We ran DFT (LDA) on SnO₂ (tin(IV) oxide) (P3₂21) and found that its cell volume (9 atoms) is 138.8 Å³ and its volume per atom is 15.42 Å³. We ran DFT (PBEsol) on TaV5C4 (C2/m) and found that its cell volume is 212.6 Å³, its number of formula units Z is 2 and its volume per atom is 10.63 Å³. When VCrB (vanadium chromium boride) (Ima2) is calculated with DFT (r2SCAN), the cell volume is 117.8 Å³, the number of atoms in the cell is 12 and the volume per atom is 9.816 Å³. When Si₃C₂Ge (Cm) is calculated with MACE-MPA-0 (machine-learned potential) (remark: doubtful: it relaxed to a cell whose proportions differ from the given one's by over 8%), the cell volume is 320.3 Å³ and the number of atoms in the cell is 24. When Tl4GdTe3 (I4/mcm) is calculated with DFT (r2SCAN), the cell volume (32 atoms) is 1029 Å³. When GaAlSb2 (P3m1) is calculated with revPBE, the cell volume is 122.6 Å³, the number of formula units Z is 1 and the volume per atom is 30.65 Å³. We ran DFT (r2SCAN) on Ti4Co3NiSi4 (Pm) and found that its cell volume (Z = 1) is 154.1 Å³. We ran DFT (r2SCAN) on the Mo-Co compound MoCo₅ (Cmmm) and found that its cell volume (12 atoms) is 136.2 Å³. We ran DFT (r2SCAN) on ZnGeAsSb (Cc) and found that its cell volume is 405.8 Å³ and its number of atoms in the cell is 16. We ran r2SCAN+D3(BJ) on Pb2CdI6 (P-31m) and found that its cell volume (Z = 1) is 369.4 Å³. We ran CHGNet 0.3.0 (machine-learned potential) on MgTaO₃ (magnesium tantalum oxide) (Pm3̄m) and found that its cell volume is 64.39 Å³ and its number of formula units Z is 1. We ran DFT (r2SCAN) on the Ba-Pd-Zn compound BaPd₂Zn₂ (I4/mmm) and found that its cell volume (10 atoms) is 211.9 Å³ and its volume per atom is 21.19 Å³. When NbRu₄Ge₃ (niobium ruthenium germanide) (I4/mmm) is calculated with DFT (PBEsol), the cell volume is 224.2 Å³ and the number of formula units Z is 2. We ran MACE-MPA-0 (machine-learned potential) on Sn₂SiGeSe₆ (R3) and found that its cell volume (hexagonal axes) is 764.7 Å³ and its number of formula units Z is 3. We ran AM05 on CsKSe (cesium potassium selenide) (R3̄m) and found that its cell volume (hexagonal axes) is 791.6 Å³ and its number of atoms in the cell is 18. We ran DFT (PBEsol) on AcBr₂I (Cmcm) and found that its cell volume is 526.6 Å³, its number of formula units Z is 4 and its volume per atom is 32.91 Å³. We ran DFT (r2SCAN) on Ga₆PAs₄Sb (P3m1) and found that its cell volume (12 atoms) is 279.5 Å³. When the Mg-Zn-Al compound Mg₆ZnAl (Amm2) is calculated with r2SCAN+rVV10, the cell volume is 323.3 Å³, the number of formula units Z is 2 and the volume per atom is 20.21 Å³. When ZnGa₂Se₃Te (C2) is calculated with hybrid DFT (HSE06), the cell volume is 729.8 Å³ and the number of formula units Z is 4. When Li₂TiO₂ (lithium titanium oxide) (R3m) is calculated with DFT (r2SCAN), the cell volume (hexagonal axes) is 128.1 Å³, the number of formula units Z is 3 and the volume per atom is 8.540 Å³. We ran DFT (r2SCAN) on RhIn2 (P4/mmm) and found that its cell volume is 63.33 Å³, its number of atoms in the cell is 3 and its volume per atom is 21.11 Å³. When SrCa₂PdPt₆B₂ (R3̄m) is calculated with DFT (r2SCAN), the cell volume (hexagonal axes, 36 atoms) is 605.2 Å³. When YAlN₂ (yttrium aluminum nitride) (P3m1) is calculated with RPBE, the cell volume (4 atoms) is 58.87 Å³ and the volume per atom is 14.72 Å³. We ran MACE-MPA-0 (machine-learned potential) on Ru4GeSi (P-6m2) and found that its cell volume (6 atoms) is 82.28 Å³.